DFT results

Task: estimate the HSE06 + spin-orbit coupling result for electron transport in rubidium tetraiodozincate in #11.
Answer: Seebeck coefficient at 600 K (doping 1e+18 per cm³) -486 μV/K, Seebeck coefficient at 600 K (doping 1e+19 per cm³) -294 μV/K, Seebeck coefficient at 600 K (doping 1e+20 per cm³) -140 μV/K and Seebeck coefficient at 600 K (doping 1e+21 per cm³) -31 μV/K

Task: estimate the HSE06 + spin-orbit coupling result for electron transport in NaTaN2 in #166.
Answer: Seebeck coefficient at 600 K (doping 1e+18 per cm³) -657 μV/K, Seebeck coefficient at 600 K (doping 1e+19 per cm³) -459 μV/K, Seebeck coefficient at 600 K (doping 1e+20 per cm³) -266 μV/K and Seebeck coefficient at 600 K (doping 1e+21 per cm³) -108 μV/K

Q: What does r²SCAN + spin-orbit coupling give for p-type carriers in C4H7N8NaO3 in #2 (remark: The holes are so heavy that they may hop rather than move in bands, which the calculation assumes)?
A: The Seebeck coefficient at 600 K (doping 1e+18 per cm³) is 761 μV/K, the Seebeck coefficient at 600 K (doping 1e+19 per cm³) is 563 μV/K, the Seebeck coefficient at 600 K (doping 1e+20 per cm³) is 364 μV/K and the Seebeck coefficient at 600 K (doping 1e+21 per cm³) is 163 μV/K.

Task: estimate the HSE06 + spin-orbit coupling result for p-type carriers in InSb2Se in #12.
Answer: Seebeck coefficient at 600 K (doping 1e+18 per cm³) 48 μV/K, Seebeck coefficient at 600 K (doping 1e+19 per cm³) 190 μV/K, Seebeck coefficient at 600 K (doping 1e+20 per cm³) 146 μV/K and Seebeck coefficient at 600 K (doping 1e+21 per cm³) 33 μV/K

Q: What does r²SCAN + spin-orbit coupling give for p-type carriers in Ba2CaPd3O6 in #69?
A: The Seebeck coefficient at 600 K (doping 1e+18 per cm³) is 738 μV/K, the Seebeck coefficient at 600 K (doping 1e+19 per cm³) is 539 μV/K, the Seebeck coefficient at 600 K (doping 1e+20 per cm³) is 340 μV/K and the Seebeck coefficient at 600 K (doping 1e+21 per cm³) is 132 μV/K.

Task: estimate the HSE06 + spin-orbit coupling result for electron transport in BaGa4O7 in #31.
Answer: Seebeck coefficient at 600 K (doping 1e+18 per cm³) -452 μV/K, Seebeck coefficient at 600 K (doping 1e+19 per cm³) -258 μV/K and Seebeck coefficient at 600 K (doping 1e+20 per cm³) -97 μV/K

Q: What does r²SCAN + spin-orbit coupling give for electron transport in Ba4MgSi2N6 in #70?
A: The Seebeck coefficient at 600 K (doping 1e+18 per cm³) is -628 μV/K, the Seebeck coefficient at 600 K (doping 1e+19 per cm³) is -430 μV/K, the Seebeck coefficient at 600 K (doping 1e+20 per cm³) is -236 μV/K and the Seebeck coefficient at 600 K (doping 1e+21 per cm³) is -74 μV/K.

Task: estimate the r²SCAN + spin-orbit coupling result for electron transport in MgZn2BeO4 in #121.
Answer: Seebeck coefficient at 600 K (doping 1e+18 per cm³) -440 μV/K, Seebeck coefficient at 600 K (doping 1e+19 per cm³) -247 μV/K and Seebeck coefficient at 600 K (doping 1e+20 per cm³) -90 μV/K